DFT results

We ran HSE06 on Ni2In-type Co2Ge and found that its unit-cell volume is 65.87 Å³ and its number of atoms in the cell is 6. We ran PET-OMAD-S (machine-learned potential) on SnGeSe2 (R-3m) and found that its unit cell volume (hexagonal axes) is 285.2 Å³ and its number of formula units Z is 3. We ran PBE on Mn2As2O7 (C2) and found that its unit cell volume is 286.0 Å³, its number of atoms in the cell is 22 and its volume per atom is 13.00 Å³. We ran r2SCAN on SrPtAl2 (R3m) and found that its cell volume V (hexagonal axes) is 282.3 Å³ and its number of atoms in the cell is 12. We ran PBEsol on Cu3Tl2SeS (R3m) and found that its unit-cell volume (hexagonal axes) is 413.0 Å³ and its number of formula units Z is 3. When Mg7Bi (P-3m1) is calculated with r2SCAN, the unit-cell volume is 193.3 Å³ and the number of formula units Z is 1. We ran PET-OMat-S (machine-learned potential) on W2IrPt5 (Amm2) and found that its cell volume (16 atoms) is 247.2 Å³. We ran PET-MAD-S 1.6+D3(BJ) (machine-learned potential) on GaAlPSb (P-4m2) and found that its volume of the conventional unit cell (8 atoms) is 193.0 Å³ and its volume per atom is 24.12 Å³. When CaMg5GaSn (C2/c) is calculated with OFR2, the unit cell volume (Z = 4) is 757.6 Å³. When Al3As2PO12 (C2) is calculated with SevenNet-l3i5 (machine-learned potential), the unit cell volume is 513.4 Å³ and the number of atoms in the cell is 36. When LaIrAl4Si2 (P4/mmm) is calculated with PBE, the unit cell volume is 147.8 Å³ and the number of atoms in the cell is 8. When Rb2KTaOS3 (Cm) is calculated with LDA, the volume of the conventional unit cell (16 atoms) is 416.3 Å³.